Task: estimate the SevenNet-0 (machine-learned potential) result for Mn2Fe4SiGe (#123).
Answer: energy of formation -0.29 eV per atom

Task: estimate the SevenNet-0 (machine-learned potential) result for LaLu5Nb2O14 (#12).
Answer: energy of formation -3.36 eV per atom

Q: What does PET-OMat-S (machine-learned potential) give for MnFe8Pt2Ni (#25)?
A: The energy of formation is -0.04 eV per atom.

Q: What does rev-vdW-DF2 give for Mg6Bi2N (#225)?
A: The energy of formation is -0.35 eV per atom.

Task: estimate the r2SCAN+U result for KSrCl3 (#62) (without spin polarization).
Answer: energy of formation -2.58 eV per atom

Q: What does PET-OMat-S (machine-learned potential) give for Co5Pt (#65)?
A: The energy of formation is -0.03 eV per atom.

Q: What does B3LYP give for SrGeO3 (Pm-3m)?
A: The energy of formation is -2.29 eV per atom.

Q: What does r2SCAN give for Na3PaGe2S6 (C2/m)?
A: The energy of formation is -1.19 eV per atom.